DFT results

Na1 Np1 O8 S1 W1 [C2] / r2SCAN+U / unit cell volume 312.5 Å³ / number of formula units Z 2 / volume per atom 13.02 Å³
chalcopyrite BeSnAs2 / GGA-PBEsol / cell volume (16 atoms) 350.3 Å³
zinc blende indium arsenide / PET-MAD (a learned potential that was trained on r2SCAN), at its own relaxed structure and not DFT's / conventional cell volume (Z = 4) 227.2 Å³
As2 Co2 Ti1 V1 [P-4m2] / PET-OMat-S (machine-learned potential) / volume of the unit cell 86.45 Å³ / number of atoms in the cell 6
As2 Ce1 K2 O6 [P-3m1] / r²SCAN / conventional cell volume 211.9 Å³ / number of atoms in the cell 11
B16 Cu15 Li1 O1 Se31 [P1] / r2SCANh / volume of the conventional unit cell (Z = 1) 1066 Å³
Ag4Al [Immm] / r²SCAN / unit cell volume (10 atoms) 168.0 Å³
Cl4 Rb2 V1 [I4/mmm] / r2SCAN+rVV10 / unit-cell volume 388.4 Å³ / number of formula units Z 2
C1 Sb1 Zr2 [P6_3/mmc] / BLYP / unit-cell volume 151.7 Å³ / number of atoms in the cell 8
Ba1 Gd1 S2 [R-3m] / PET-OMat-S (machine-learned potential) / unit cell volume (hexagonal axes, 12 atoms) 323.0 Å³
Be1 Co6 Si12 [Cm] / r²SCAN / conventional cell volume (38 atoms) 457.1 Å³
Si2 Ti2 W1 [P4/mbm] / DFT-LDA / cell volume V 140.9 Å³ / number of formula units Z 2